{"compound": "FrCoTaO₂F₄", "space_group": "C2", "method": "r2SCAN+U", "volume [Å3/atom]": 16.6}
{"compound": "antifluorite Mg2Sn", "space_group": "Fm-3m", "system": "Sb on Sn's site, in the growth that favours it most", "method": "r2SCAN with HSE06 band edges", "formation energy (EF = Eg/2) [eV]": 0.02}
{"compound": "C7H6N4Zn", "space_group": "C2/c", "method": "r2SCAN+rVV10", "average Bader volume of Zn [Å^3]": 12.0, "average Bader volume of C [Å^3]": 10.5, "average Bader volume of N [Å^3]": 13.0, "average Bader volume of H [Å^3]": 7.1}
{"compound": "C7H6Cl2N4", "space_group": "P21/c", "system": "N vacancy, site 4e at 0.23 0.74 0.64", "method": "r2SCAN+rVV10 with HSE06 band edges", "unpaired electron count at charge +1": 0.00, "unpaired electron count at charge 0": 1, "unpaired electron count at charge -1": 0.00}
{"compound": "AgMnO4", "space_group": "P21/c", "system": "interstitial Ag", "method": "r2SCAN with HSE06 band edges", "ε(+/0) − Ev [eV]": 1.26, "Ec − ε(+/0) [eV]": 0.18}
{"compound": "CsScCl₂F₂", "space_group": "P4/mmm", "method": "r2SCAN+rVV10", "volume [Å3/atom]": 24.1}
{"compound": "SrY₃In₄", "space_group": "P4/mmm", "method": "DFT-r2SCAN", "E_form [eV atom⁻¹]": -0.56}
{"compound": "RbNaMnCl₄", "space_group": "P2₁/m", "method": "r2SCAN+U+rVV10", "conduction-band effective mass [m_e]": 0.55}
{"compound": "Cu₂BiF₈", "space_group": "C2/m", "method": "optB88-vdW", "total magnetic moment per atom [μB per atom]": 0.00}
{"compound": "LaNi2As2", "space_group": "Fmmm", "method": "AM05", "density of states within about 0.4 eV of the Fermi energy [states/eV per atom]": 0.568}
{"compound": "FeAu₃F₇", "space_group": "Cmmm", "method": "OFR2", "density of states within about 0.4 eV of the Fermi energy [states/eV per atom]": 0.361, "spin polarization around the Fermi energy [%]": -15.90, "largest single-site spin moment (m_max) [Bohr magnetons]": 4.137}
{"compound": "Ca₂Cu(PO₄)₂", "space_group": "C2/m", "method": "DFT-r2SCAN", "separation of the two highest valence bands in the VBM spin channel [eV]": 0.54}
{"compound": "Zn₇P₁₀", "space_group": "Fdd2", "system": "substitutional sulfur on the phosphorus site, 16b position, fractional coordinates 0.08, 0.25, 0.21, optimal growth conditions for forming the defect", "method": "r2SCAN with HSE06 band edges", "remark": "further charges may be stable", "defect formation energy of the +1 charge state for EF at the valence band edge [eV]": -0.61, "defect formation energy of the 0 charge state for EF at the valence band edge [eV]": 1.49}
{"compound": "Na₃LiPu₂O₆", "space_group": "C2/m", "method": "DFT-HSE06", "theoretical VBM–CBM gap [eV]": 2.96}
{"compound": "AgHg₂AlTe₄", "space_group": "I4̄2m", "method": "DFT-PBEsol", "volume [Å3/atom]": 32.1}
{"compound": "Nb6MnAs2", "space_group": "P-62m", "method": "DFT-r2SCAN", "total magnetic moment per atom [μB per atom]": 0.00}
{"compound": "NaInPu₂Cl₈", "space_group": "P2/m", "method": "r2SCAN+U", "hull distance [meV per atom]": 61, "density ρ [g cm⁻³]": 3.97}
{"compound": "In₃Al₂As₄Sb", "space_group": "Imm2", "system": "(010) surface, 4.3 Å thin film", "method": "DFT-PBEsol", "surface energy σ [J/m2]": 0.51}
{"compound": "Ti₃CoPt₂", "space_group": "P4/mmm", "method": "DFT-r2SCAN", "density ρ [g cm⁻³]": 11.1}
{"compound": "Rb₄ZnP₂", "space_group": "R3̄m", "method": "HISS", "wavenumber of the lowest-lying optical phonon at the Brillouin zone centre (negative if imaginary) [cm⁻¹]": 39.65}
{"compound": "LaCuGa₃", "space_group": "I4mm", "method": "DFT-r2SCAN", "Cu–Ga nearest-neighbor distance [angstrom]": 2.42, "La–Ga nearest-neighbor distance [angstrom]": 3.18}
{"compound": "GaAlVF₆", "space_group": "P312", "system": "at a temperature of 300 K", "method": "r2SCAN+U", "lattice thermal conductivity along the a axis within a single 100 nm grain [W/(m·K)]": 1.7, "intragrain lattice thermal conductivity along b for a grain size of 100 nm [W/(m·K)]": 1.7, "c-axis κph within one 100 nm crystallite [W/(m·K)]": 0.57}
{"compound": "ScCo₃B₂", "space_group": "P6/mmm", "method": "DFT-r2SCAN", "shear modulus G [GPa]": 144, "elastic modulus [GPa]": 356, "Poisson's ratio": 0.24, "density ρ [g cm⁻³]": 6.67, "K [GPa]": 226, "universal anisotropy": 0.14}
{"compound": "β-gallia", "system": "interstitial sulfur diffusion, charge state 0", "method": "DFT-r2SCAN", "migration barrier Em in the [0 1 0] direction [eV]": 0.44, "upper bound on the migration barrier in the (2 0 1̄) plane [eV]": 2.15, "upper bound on the 3D migration barrier [eV]": 2.34}